Computed values

- Sc2Ni (Fd-3m, cubic): r²SCAN net magnetic moment μ 0.00 μB/atom
- K2TaF6 (P42/mnm): r²SCAN μ_0M_s 0.067 T
- KCrS2 (R-3m): r²SCAN average Bader volume of K 19.6 Å³, average Bader volume of Cr 10.1 Å³, average Bader volume of S 26.0 Å³
- Mg2NiGa8 (P4/mmm, tetragonal): r²SCAN stiffness matrix element C11 113 GPa, stiffness matrix element C12 42.5 GPa, stiffness matrix element C13 55.8 GPa, stiffness matrix element C33 99.2 GPa, stiffness matrix element C44 18.4 GPa, stiffness matrix element C66 15.8 GPa
- Mg3CdSeTe3 (Amm2): r²SCAN directionally averaged hole effective mass (harmonic mean) 0.423 m_0, polycrystalline shear modulus in the Voigt-Reuss-Hill approximation 14.48 GPa, aggregate Young's modulus Y (VRH) 38.86 GPa, mixing energy relative to Cd4SeTe3 and Mg4SeTe3 in the Amm2 structure 9.368 meV per atom, Poisson's ratio (Voigt–Reuss–Hill average) 0.341, longitudinal acoustic velocity (polycrystalline average) 3.799 km/s
- Ag2CdSiSeS3 (Cm, monoclinic): r²SCAN specific isochoric heat capacity cv at T = 298 K 0.341 kJ/(kg K)
- BiSnSbO6 (P-31c, trigonal), tin-site vacancy: HSE06 (-/2-) thermodynamic transition level above the valence band edge 1.01 eV, (-/2-) thermodynamic transition level below the conduction band edge 2.43 eV, (2-/4-) thermodynamic transition level above the valence band edge 1.03 eV, (2-/4-) thermodynamic transition level below the conduction band edge 2.42 eV
- BaV4O9 (P2/c): r2SCAN+U shear modulus G 52.5 GPa, elastic modulus 132 GPa, lateral contraction ratio ν 0.25, theoretical density 4.79 g/cm^3, incompressibility K 78.0 GPa, universal elastic anisotropy (AU) 1.3